ZrFePt4 (F-43m) was studied in r2SCAN, where its unit-cell volume equals 402.4 Å³ and its number of formula units Z equals 4.

Within PET-MAD-S 1.6 (machine-learned potential), Ga2BiSb (P-4m2) is found to have a volume of the conventional unit cell of 122.1 Å³, a number of formula units Z of 1 and a volume per atom of 30.53 Å³.

Mn6FeCo5 (Immm) was studied in r2SCAN, where its volume of the conventional unit cell equals 284.4 Å³, its number of atoms in the cell equals 24 and its volume per atom equals 11.85 Å³.

Ag16Al8B8OS31 (P1) was studied in B3LYP, where its cell volume equals 1242 Å³, its number of atoms in the cell equals 64 and its volume per atom equals 19.40 Å³.

yttrium monophosphide (Fm-3m) was studied in BLYP, where its unit cell volume equals 190.8 Å³, its number of atoms in the cell equals 8 and its volume per atom equals 23.85 Å³.

lithium gallium sulfide (Amm2) was studied in PBEsol, where its cell volume equals 149.5 Å³ and its number of atoms in the cell equals 8.

Within mBEEF, Na2US3 (C2/m) (remark: doubtful: the cell isn't fully relaxed) is found to have a unit cell volume (Z = 4) of 549.1 Å³.

Within PW91, alpha-lithium gallium oxide is found to have a cell volume (hexagonal axes) of 111.5 Å³ and a number of atoms in the cell of 12.

Within r2SCAN, Sm2HfN3 (C2/m) is found to have a conventional cell volume of 343.0 Å³ and a number of formula units Z of 4.

Within MACE-MPA-0 (machine-learned potential), Nb3V5Pd (Imm2) is found to have a volume of the conventional unit cell of 273.8 Å³ and a number of atoms in the cell of 18.

Cu9Zn2 (C2/m) was studied in PBEsol, where its volume of the unit cell equals 256.3 Å³, its number of atoms in the cell equals 22 and its volume per atom equals 11.65 Å³.

HfZr2C2 (C2/c) was studied in r2SCAN, where its cell volume (20 atoms) equals 309.6 Å³.